Computed values

CrVO5 (#11) by r2SCAN+U+rVV10 → unit cell volume 153.6 Å³, number of formula units Z 2, volume per atom 10.97 Å³
La2AsO2 (#70) by r²SCAN → unit cell volume (Z = 16) 1801 Å³
La2AgAuGa4 (#38) by r2SCAN+SOC → unit cell volume (16 atoms) 337.4 Å³
SnGeSi6 (#160) by GFN1-xTB (tight binding) → unit cell volume (hexagonal axes) 557.3 Å³, number of formula units Z 3
CaZrCo5Ni5 (Cmm2) by LDA → unit cell volume (Z = 2) 294.9 Å³
MgBeGeSe4 (I-4) by r2SCAN+rVV10 → unit cell volume (14 atoms) 329.6 Å³
BiSBr (Pmmn) by rev-vdW-DF2 → unit cell volume (6 atoms) 183.3 Å³
La6PdGe2 (P-62m) by r²SCAN → unit cell volume (Z = 1) 264.2 Å³
MgScNS (#123) by r²SCAN → unit cell volume 57.37 Å³, number of formula units Z 1
CaAu5Al2 (#71) by r²SCAN → unit cell volume 314.4 Å³, number of atoms in the cell 16, volume per atom 19.65 Å³
BaSrCaMoO6 (F-43m) by r²SCAN → unit cell volume (40 atoms) 576.0 Å³
Cu2Ta2O7 (#15) by r2SCAN+U → unit cell volume 597.1 Å³, number of formula units Z 4
Ba2Pt3InSn4 (P-4m2) by r²SCAN → unit cell volume (10 atoms) 252.9 Å³, volume per atom 25.29 Å³
doubly ordered perovskite NaYNiWO6 by r2SCAN+U → unit cell volume 226.6 Å³, number of atoms in the cell 20
GaBiS (#12) by rev-vdW-DF2 → unit cell volume (Z = 4) 323.8 Å³
Ga7P4N3 (#160) by PET-OMat-S (machine-learned potential) → unit cell volume (hexagonal axes, Z = 3) 706.6 Å³
W2Co6Al3Cu (#107) by GGA-PBEsol → unit cell volume 279.3 Å³, number of atoms in the cell 24
In3AlN3As (#156) by PET-OMat-S (machine-learned potential) → unit cell volume 141.0 Å³, number of formula units Z 1
AuTaO4 (#13) by r²SCAN → unit cell volume (Z = 2) 150.7 Å³, volume per atom 12.56 Å³
Ga8Te7Se5 (P1) by r2SCAN+rVV10 → unit cell volume 573.4 Å³, number of formula units Z 1
NbP (niobium phosphide) (#109) by GGA-PBE → unit cell volume 129.1 Å³, number of formula units Z 4
Y2NiOsO6 (P21/c) by r²SCAN → unit cell volume 226.2 Å³, number of formula units Z 2, volume per atom 11.31 Å³
SrZn2MoN4 (#179) by r²SCAN → unit cell volume (48 atoms) 659.0 Å³, volume per atom 13.73 Å³
IrSn4 (#68) by GGA-PBE → unit cell volume 478.0 Å³, number of atoms in the cell 20